{"compound": "tetragonal Fe2MnAl", "space_group": "I4mm", "method": "DFT (r2SCAN)", "volume at 300 K [Å³/atom]": 12.83, "density at 300 K [g/cm³]": 6.26, "static bulk modulus [GPa]": 114, "bulk modulus at 0 K [GPa]": 111, "bulk modulus at 300 K [GPa]": 108, "heat capacity at constant pressure at 300 K [J/(mol K)]": 94.4}
{"compound": "tetragonal NiAuIn4", "space_group": "P4/mmm", "method": "PBEsol+DMFT", "electronic heat capacity coefficient γ [mJ/(mol K²)]": 5.298}
{"compound": "orthorhombic Mg3V2O8", "space_group": "Cmce", "method": "DFT (r2SCAN)", "isochoric heat capacity (50 K) [J/(mol K)]": 17, "isochoric heat capacity (100 K) [J/(mol K)]": 75, "isochoric heat capacity (200 K) [J/(mol K)]": 177, "isochoric heat capacity (298 K) [J/(mol K)]": 231, "isochoric heat capacity (600 K) [J/(mol K)]": 292, "isochoric heat capacity (1000 K) [J/(mol K)]": 312}
{"compound": "monoclinic KFeTiSe3", "space_group": "P21/m", "method": "DFT (r2SCAN)", "energy above hull [meV/atom]": 18, "cohesive energy [eV/atom]": 4.09, "states at Fermi level [per eV per atom]": 0.26, "unenhanced Sommerfeld coefficient [mJ/(mol K²)]": 3.72, "density [g/cm³]": 4.38}